Calculated properties

| crystal | symmetry | case | theory | result |
|---|---|---|---|---|
| ferrous pyrophosphate | - | (010)-oriented slab, thickness ≈ 12 Å, Co substituted for the outermost Fe | DFT (r2SCAN) | maximum site-projected spin moment 3.526 μB |
| Pd4Hf3P4 | No. 6 | - | r2SCAN+DMFT at 600 K with a fixed double counting | percentage of magnetic-ion-derived states at the poorer edge of the DMFT gap E_g, reported as 0 if E_g is zero or set by a wide band 0.00 % |
| Al4SrBaTe4Se4 | No. 21 | - | hybrid DFT (HSE06) | calculated band gap 2.90 eV |
| Ca3GaN3 | P63/m | - | DFT (r2SCAN) | static ε_r 13.6 |